DFT results

| compound | space group | system | theory | result |
|---|---|---|---|---|
| Nb1.5Zr1.5Zn3N | Fd-3m | random-alloy phase | r2SCAN | mean nearest neighbour distances (Zr–N) 2.23 Å; mean nearest neighbour distances (Nb–N) 2.18 Å |
| Dy0.75Sc0.25AlO3 | Pnma | random-alloy phase | r2SCAN | mean nearest neighbour distances (Sc–O) 2.32 Å; mean nearest neighbour distances (Dy–O) 2.39 Å |